Simulation summary

Task: estimate the DFT (r2SCAN) result for half-Heusler UPtSn.
Answer: spectral position of the reflectivity minimum 390 nm and R at the reflectance dip 35 %

Q: What does r²SCAN+rVV10 with HSE06 band edges give for the Fm3̄m LaSb(100)/Pbcn BiVO₄(010) interface (remark: this method failed a lab check: a barrier's change between two metals on one substrate)?
A: The p-type barrier height is 3.24 eV.

Q: What does r²SCAN + SOC give for BiTa₇O₁₉ (space group P6₃22, No. 182)?
A: The valence-band spin splitting Δv is 1 meV and the spin splitting of the conduction band is 67 meV.

Task: estimate the DFT (r2SCAN) result for K2Ce(PO4)2 (space group P21/c).
Answer: ΔE_hull 0.0 meV/atom, cohesion energy 5.52 eV atom⁻¹ and ρ 3.82 g/cm3

Task: estimate the r²SCAN's bands fitted to HSE06's (without spin-orbit coupling) result for Ba₂InO₃I (space group P4/nmm, No. 129) (temperature: 600, bands: hse06, carriers: holes, doping: 19).
Answer: HSE06 band gap of the band structure used 2.92 eV

Q: What does r²SCAN+U give for nickel fluosilicate (NiSiF₆) (space group R3̄, No. 148)?
A: The ΔEf is -3.01 eV atom⁻¹.

Task: estimate the DFT (r2SCAN) result for alpha-trizinc divanadate.
Answer: phonon cutoff frequency 930 cm-1, highest zone-center longitudinal optical phonon frequency 929 cm-1, average phonon frequency ⟨ω⟩ 371 cm-1, Debye temperature from the mean phonon frequency 711 K, maximum phonon gap 145 cm-1 and vibrational energy at 0 K 68.9 meV/atom

Q: What does DFT (r2SCAN) give for Ta2Co2RuIrZn2 (space group P-4m2)?
A: The stiffness coefficient c11 is 364 GPa, the stiffness coefficient c12 is 106 GPa, the stiffness coefficient c13 is 193 GPa, the stiffness coefficient c33 is 288 GPa, the stiffness coefficient c44 is 119 GPa and the stiffness coefficient c66 is 37.4 GPa.

Task: estimate the r²SCAN+rVV10 with HSE06 band edges result for the 2D heterostructure GaSe/WTe₂ (remark: this method failed a lab check: barrier for holes).
Answer: valence band offset ΔEv (positive if lower in GaSe) 1.612 eV

Task: estimate the r²SCAN+U and HSE06 result for laihunite (Fe₃Si₂O₈).
Answer: highest polar longitudinal optical phonon frequency 1048 cm-1

Task: estimate the hybrid DFT (HSE06) result for Nb₂Si₂O₈(SO₄) (space group Cc, No. 9).
Answer: calculated minimum direct energy gap 4.88 eV and calculated band-gap energy (incl. SOC) 4.81 eV

Q: What does DFT (r2SCAN) give for Ag₃GeF₇ (space group R3m, No. 160) (constrained to the Ag₃TiF₇ lattice)?
A: The electron band mass is 0.47 m0.

Q: What does r²SCAN shifted to the HSE06 gap give for K₂Li₂P₂O₇ (space group C2/c, No. 15)?
A: The photon energy at which the direct absorption coefficient reaches 1 μm⁻¹ is 8.09 eV, the calculated onset–gap separation (E_onset − E_gap) is 0.99 eV, the photon energy at which the direct absorption coefficient reaches 10 μm⁻¹ is 8.90 eV, the α at 589 nm (direct transitions only) is 0.00 per μm and the theoretical maximum power conversion efficiency of a 0.5 μm thick solar cell from direct absorption is 0.0 %.

Task: estimate the DFT (r2SCAN) result for SmZnPO (space group R3̄m, No. 166) (T/K = 600).
Answer: lattice thermal conductivity along the a axis 5.1 W/(m·K), κL along b 5.1 W/(m·K) and κL along c 2.8 W/(m·K)

Task: estimate the DD-RSH-CAM result for niobium at the molybdenum position in rubidium molybdenyl iodate (RbMoO₃(IO₃)) (space group Pna2₁, No. 33).
Answer: (0/−) acceptor level above the valence band 2.42 eV and (0/−) acceptor level below the conduction band 2.71 eV

Task: estimate the r²SCAN+rVV10 result for I4/mcm Mo₅Si₃(101)/R3m GeTe(112̄0).
Answer: shortest interatomic distance across the interface 2.53 Å and dipole-induced potential shift at the interface -0.571 eV

Q: What does DFT (PBEsol) give for BaCa₂PBi (space group P4mm, No. 99)?
A: The K0 is 28 GPa.

Task: estimate the DFT (r2SCAN) result for Y₆S₅ (space group C2/m, No. 12).
Answer: r.m.s. band velocity at the Fermi level 0.40 ×10⁶ m/s, logarithmic average phonon frequency ω_log 17 meV, λ-weighted rms phonon frequency √⟨ω²⟩ 21 meV, Eliashberg function moment 2∫ω α²F(ω) dω 160 meV², phonon energy at 50% of the integrated e-ph coupling strength λ 15 meV and highest phonon energy ħω_max 39 meV

Task: estimate the r²SCAN+rVV10 result for Cs₄Cu₆S₅ (space group P31m, No. 157).
Answer: energy spacing of the two uppermost valence bands 0.00 eV

Task: estimate the DFT (PBEsol) result for WZn₂Ag (space group P4/mmm, No. 123).
Answer: calculated band gap Eg 0.00 eV

Task: estimate the r²SCAN+rVV10 with HSE06 band edges result for Ta(110) on Zr-ended SrZrO₃(010).
Answer: n-type barrier height 1.53 eV

Task: estimate the r²SCAN+rVV10 result for LaAgMgTe₃ (space group P2₁/m, No. 11).
Answer: ΔE_hull 30 meV/atom, cohesion energy 3.92 eV atom⁻¹, ρ 6.30 g/cm3 and formation energy E_f calculated with spin–orbit coupling (SOC) -1.127 eV atom⁻¹

Q: What does DFT (r2SCAN) give for Ra₂SrF₆ (space group Immm, No. 71)?
A: The average Ra Bader charge is 1.75 e, the average Sr Bader charge is 1.73 e and the average F Bader charge is -0.87 e.

Task: estimate the r²SCAN+rVV10 result for Ca2Bi (space group I4/mmm) (at 600 K).
Answer: 50% quantile of the κL-weighted phonon frequency distribution for a 100 nm grain size 49 cm-1 and 90% quantile of the κL-weighted phonon frequency distribution for a 100 nm grain size 191 cm-1

Task: estimate the DFT (r2SCAN) result for a self-trapped electron in brannerite-type CdV2O6 (space group C2/m).
Answer: polaron stabilization energy 0.32 eV, energy level below the conduction band minimum 0.90 eV, strain energy of the distorted lattice 0.58 eV and hopping activation energy Ea 0.11 eV

Q: What does DFT (r2SCAN) give for RbThReN₄ (space group P2₁/m, No. 11)?
A: The shortest Re–N distance is 1.78 Å, the shortest Th–N distance is 2.40 Å and the shortest Rb–N distance is 2.96 Å.

Task: estimate the DFT (r2SCAN) result for W₂Ru₅Ir (space group Amm2, No. 38).
Answer: average volume per atom 14.1 A^3/atom

Q: What does DFT (r2SCAN) give for Sr2BiRuO6 (space group P21/c)?
A: The average volume per atom is 14.2 A^3/atom.

Q: What does DFT (r2SCAN) give for Sr12GeAs3N4 (space group Im-3)?
A: The ρ is 4.39 g/cm3, the decomposition energy (negative if stable) is 22 meV/atom, the cohesion energy is 3.64 eV atom⁻¹ and the total density of states (TDOS) at EF is 0.42 per eV per atom.

Q: What does DFT (r2SCAN) give for Zr₄SiN₂ (space group Cmcm, No. 63)?
A: The mean atoms-in-molecules (AIM) basin volume for Zr is 14.4 Å^3, the mean atoms-in-molecules (AIM) basin volume for Si is 24.0 Å^3 and the mean atoms-in-molecules (AIM) basin volume for N is 12.9 Å^3.

Task: estimate the GFN1-xTB (tight binding) result for SnGe₅ (space group P2₁/m, No. 11) (biaxial ε∥ = +0.5%, (001) plane).
Answer: average volume per atom 25.7 A^3/atom

Task: estimate the r²SCAN+rVV10 result for Fm3̄m TiN(100)/Pnma SrSnO₃(010).
Answer: shortest interatomic distance across the interface 2.13 Å and dipole-induced potential shift at the interface -0.20 eV